First-principles data

D03 TaW3
functional: r²SCAN
phonon free energy Fph(50 K): 30 meV per atom
phonon free energy Fph(100 K): 27 meV per atom
phonon free energy Fph(200 K): 9 meV per atom
phonon free energy Fph(298 K): -20 meV per atom
phonon free energy Fph(600 K): -151 meV per atom
phonon free energy Fph(1000 K): -385 meV per atom

rhombohedral PdSiF6 in R-3, No. 148
functional: r²SCAN
phonon free energy Fph(50 K): 67 meV per atom
phonon free energy Fph(100 K): 65 meV per atom
phonon free energy Fph(200 K): 56 meV per atom
phonon free energy Fph(298 K): 39 meV per atom
phonon free energy Fph(600 K): -48 meV per atom
phonon free energy Fph(1000 K): -219 meV per atom

beta-MnS in F-43m
functional: r²SCAN
phonon free energy Fph(50 K): 37 meV per atom
phonon free energy Fph(100 K): 34 meV per atom
phonon free energy Fph(200 K): 17 meV per atom
phonon free energy Fph(298 K): -11 meV per atom
phonon free energy Fph(600 K): -136 meV per atom
phonon free energy Fph(1000 K): -360 meV per atom

monoclinic Na8As2Se in C2/m, No. 12
functional: r²SCAN+rVV10
phonon free energy Fph(50 K): 25 meV per atom
phonon free energy Fph(100 K): 20 meV per atom
phonon free energy Fph(200 K): -4 meV per atom
phonon free energy Fph(298 K): -38 meV per atom
phonon free energy Fph(600 K): -188 meV per atom
phonon free energy Fph(1000 K): -446 meV per atom